DFT results

According to r²SCAN+rVV10, a hexagonal Cr2AlC(0001)/orthorhombic TiSi(001) stack has an ideal work of separation of 4.25 J/m², a shortest interfacial contact distance of 2.34 Å and a work function of the film minus that of the substrate of 0.78 eV.
According to r²SCAN+rVV10, an orthorhombic Ru5Si3(010)/tetragonal Si3Ge(112) [diamond structure (110)] stack (remark: this method failed a lab check: work of separation) has an ideal work of separation of 3.83 J/m².
At the r²SCAN+rVV10 level, a TiO2(112) (I41/amd)/cubic ScF3(110) stack shows an ideal work of separation of 1.26 J/m², a shortest interfacial contact distance of 1.96 Å and an interface dipole Δ of -1.76 eV.
According to r²SCAN+rVV10, a fcc Ag(111)/tetragonal Nb5Te4(100) stack has an ideal work of separation of 0.531 J/m², a shortest interfacial contact distance of 2.71 Å and a work function of the film minus that of the substrate of 0.492 eV.
At the r²SCAN+rVV10 level, Pm-3m MgAu(110) on P-4m2 AlInP2(112) [zincblende (110)] (remark: this method failed a lab check: work of separation) shows an ideal work of separation of 1.35 J/m².
According to r²SCAN+rVV10, I4/mmm Li2CN2(101) on P-6m2 InSe(0001) has an ideal work of separation of 0.25 J/m², a shortest interfacial contact distance of 2.73 Å and an interface dipole Δ of -0.05 eV.
At the r²SCAN+rVV10 level, a tetragonal MoO2(100)/orthorhombic SrCO3(100) stack (remark: this method failed a lab check: work of separation) shows an ideal work of separation of 1.18 J/m².
According to r²SCAN+rVV10, an orthorhombic KCuO2(010)/tetragonal CuInSe2(110) stack has an ideal work of separation of 0.155 J/m², a shortest interfacial contact distance of 3.31 Å and an interface dipole Δ of -1.07 eV.
At the r²SCAN+rVV10 level, Cmcm ScGe(010) on Fm-3m TiC(100) shows an ideal work of separation of 1.92 J/m², a shortest interfacial contact distance of 2.01 Å and a work function of the film minus that of the substrate of -1.66 eV.
According to r²SCAN+rVV10, a TiO2(101) (P42/mnm)/wurtzite-derived Mg2PN3(100) stack, lattice match 2 has an ideal work of separation of 2.25 J/m², a shortest interfacial contact distance of 1.95 Å and an interface dipole Δ of 2.24 eV.
According to r²SCAN+rVV10, a rock-salt NiO(100)/tetragonal BaMoO4(001) stack has an ideal work of separation of 0.80 J/m², a shortest interfacial contact distance of 2.16 Å and an interface dipole Δ of 0.30 eV.
At the r²SCAN+rVV10 level, Pm-3m RbAu(100) on P4/nmm CaHCl(001) shows an ideal work of separation of 0.22 J/m², a shortest interfacial contact distance of 3.03 Å and an interface dipole Δ of -0.03 eV.